Q: What does PBEsol give for In3Ga3P2As4 (space group P3m1)?
A: The cell volume V (12 atoms) is 294.1 Å³.

Q: What does r2SCAN give for NbMo4Ni4P4 (space group I4/m)?
A: The volume of the conventional unit cell is 328.1 Å³ and the number of atoms in the cell is 26.

Task: estimate the PBEsol result for V2ZrTaW4Si4 (space group Amm2).
Answer: cell volume V 351.8 Å³ and number of atoms in the cell 24

Q: What does PBEsol give for Au2CdTe2 (space group P2_1/m)?
A: The cell volume (Z = 2) is 237.3 Å³.

Task: estimate the r2SCAN result for Li3Tl (space group Fm-3m).
Answer: volume of the conventional unit cell 292.8 Å³ and number of atoms in the cell 16

Q: What does PBEsol give for InGaPSb (space group P3m1)?
A: The unit cell volume (4 atoms) is 107.6 Å³.

Q: What does r2SCAN give for Cs2InAs (space group Amm2)?
A: The unit cell volume (Z = 2) is 354.3 Å³.

Task: estimate the LDA result for Ta2Ge (space group Pnma).
Answer: unit cell volume (12 atoms) 194.9 Å³ and volume per atom 16.24 Å³

Q: What does WC give for Zn2Hg2SeTe3 (space group P3m1)?
A: The volume of the unit cell is 238.1 Å³ and the number of formula units Z is 1.

Q: What does HSE06 give for K2NaAuO (space group P4/mmm)?
A: The unit-cell volume (5 atoms) is 130.8 Å³ and the volume per atom is 26.16 Å³.

Q: What does HSEsol give for YScSn (space group P4/nmm)?
A: The volume of the conventional unit cell (Z = 2) is 154.3 Å³ and the volume per atom is 25.71 Å³.

Task: estimate the LDA result for YAgS2 (space group P2/m).
Answer: volume of the unit cell 172.2 Å³ and number of atoms in the cell 8

Task: estimate the r²SCAN+rVV10 result for CaIr2Ge2 (space group I4/mmm).
Answer: cell volume V (Z = 2) 177.2 Å³ and volume per atom 17.72 Å³

Q: What does r2SCAN give for Y4Sc2O9 (space group P21/c)?
A: The conventional cell volume (60 atoms) is 864.5 Å³.

Task: estimate the r²SCANh result for TlInS2 (space group I-42d).
Answer: volume of the unit cell (Z = 4) 456.3 Å³ and volume per atom 28.52 Å³

Q: What does PBEsol give for osmium dioxide (space group C2/m)?
A: The unit cell volume is 185.8 Å³ and the number of formula units Z is 6.